SrCaCo₄Ge₄ in No. 65; PBEsol+DMFT; electronic specific heat coefficient 13.03 mJ/(mol K²)
CoNiCu in No. 156, pressurized to 8 GPa; PBEsol+DMFT; electronic specific heat coefficient 45.18 mJ/(mol K²)
TaWCo₃Cu in No. 160; PBEsol+DMFT (remark: doubtful: the result may owe much to the strain of another method's geometry); electronic specific heat coefficient 31.974 mJ/(mol K²)
CaLaNi₂As₂ in No. 164; PBEsol+DMFT; electronic specific heat coefficient 5.352 mJ/(mol K²)
Nb₃O₂N in No. 123; PBEsol+DMFT; electronic specific heat coefficient 2.676 mJ/(mol K²)
Fe₂Ir₅ in No. 71; PBEsol+DMFT (remark: not the ground state); electronic specific heat coefficient 34.902 mJ/(mol K²)
Ag4Co3IrTe8 in R-3m, -2% biaxial strain in the (0001) plane; PBEsol+DMFT; electronic specific heat coefficient 19.86 mJ/(mol K²)
Y2FeC in Immm, +1% biaxial strain in the (001) plane, other dimensions held; PBEsol+DMFT; electronic specific heat coefficient 14.712 mJ/(mol K²)
HfVTa4Si4 in P4/m; PBEsol+DMFT; electronic specific heat coefficient 17.76 mJ/(mol K²)
Zr₂PtPdAl₂ in No. 38; PBEsol+DMFT; electronic specific heat coefficient 8.208 mJ/(mol K²)
Al₃Ni₂ in No. 71; PBEsol+DMFT; electronic specific heat coefficient 5.280 mJ/(mol K²)
MoIrPt in I4mm; PBEsol+DMFT; electronic specific heat coefficient 5.634 mJ/(mol K²)